Mn2NbSi (Fm-3m)
functional: r²SCAN
convex hull distance ΔE_hull: 232 meV per atom
cohesive energy (E_coh): 4.61 eV/atom
DOS(EF): 0.34 per eV per atom
unrenormalised electronic heat capacity coefficient: 3.16 mJ/(mol K²)
density ρ: 6.83 g/cm3